Task: estimate the DFT (r2SCAN) result for α-Na2PtO3.
Answer: electron effective mass m* 1.90 mₑ

Task: estimate the DFT (r2SCAN) result for KLiZnP2O7 (Pmc21, #26).
Answer: electron effective mass m* 0.55 mₑ

Q: What does DFT (r2SCAN) give for Ta2O5 (Pmma)?
A: The electron effective mass m* is 0.60 mₑ.

Q: What does DFT (r2SCAN) give for La2AcO4Br (P4/mmm, #123)?
A: The electron effective mass m* is 0.56 mₑ.

Q: What does r2SCAN+U give for colquiriite-type LiCaNiF6?
A: The electron effective mass m* is 46.00 mₑ.

Q: What does AM05 give for HfGe2SiO8 (Cmmm, #65)?
A: The electron effective mass m* is 0.33 mₑ.

Task: estimate the DFT (PBEsol) result for Cs3RbPd2Te2Se2 (P1, #1) (remark: doubtful).
Answer: electron effective mass m* 0.67 mₑ

Q: What does r2SCAN+rVV10 give for C6H20CuN10 (P-1, #2)?
A: The electron effective mass m* is 21.00 mₑ.

Task: estimate the DFT (r2SCAN) result for monazite-type SrSeO4.
Answer: electron effective mass m* 0.56 mₑ

Task: estimate the HSEsol result for C3H5N9 (P-1, #2) (-3% biaxial strain in the (001) plane).
Answer: electron effective mass m* 1.99 mₑ

Q: What does r2SCAN+rVV10 give for Rb3TlCl6 (P21/c, #14)?
A: The electron effective mass m* is 1.10 mₑ.

Q: What does DFT (r2SCAN) give for Li2(BH4)(NH2) (R-3, #148)?
A: The electron effective mass m* is 0.82 mₑ.

Q: What does r2SCAN+U+rVV10 give for RbKMnCl4 (P21/m, #11)?
A: The electron effective mass m* is 0.61 mₑ.

Q: What does r2SCAN+rVV10 give for C10H11N3O3 (P-1, #2)?
A: The electron effective mass m* is 7.20 mₑ.

Task: estimate the DFT (r2SCAN) result for AuRhS2 (R-3m, #166).
Answer: electron effective mass m* 0.37 mₑ

Task: estimate the DFT (r2SCAN) result for LiSr2PuO6 (P21/c, #14).
Answer: electron effective mass m* 26.00 mₑ